[r2SCAN+rVV10] trigonal CoSeS (P3m1, No. 156), nanosheet, 2 monolayers: mean distance to the nearest neighbour = 2.264 Å, height between the outermost atoms = 7.741 Å, mean spacing of the layers = 5.200 Å
[r2SCAN+rVV10] P63/mmc MnTe(0001) on Pnma BaCu2S2(101): work of separation = 1.26 J/m², shortest distance across = 2.40 Å, interface dipole = 1.27 eV
[r²SCAN] hexagonal Ga2SrBaGe2 (P63/mmc, No. 194): plasma frequency = 2.87 eV, rms Fermi velocity = 4.08 ×10⁵ m/s, resistivity times mean free path = 25.2 ×10⁻¹⁶ Ω m², lowest plasma frequency = 2.81 eV, highest plasma frequency = 2.99 eV, resistivity times mean free path along best axis = 25.0 ×10⁻¹⁶ Ω m²
[HSE06 + SOC] monoclinic SnSe3 (P21/m, No. 11): undoped Seebeck coefficient (300 K) = 11 μV/K, undoped Seebeck coefficient (600 K) = 20 μV/K, undoped Seebeck coefficient (900 K) = 21 μV/K